r²SCAN gives MnNbZr [No. 107] a mean Bader basin volume (Zr) of 17.6 Å³, a mean Bader basin volume (Nb) of 20.4 Å³ and a mean Bader basin volume (Mn) of 17.7 Å³.
r²SCAN gives EuBa₂O₄ [No. 139] a mean Bader basin volume (Ba) of 25.5 Å³, a mean Bader basin volume (Eu) of 13.3 Å³ and a mean Bader basin volume (O) of 16.2 Å³.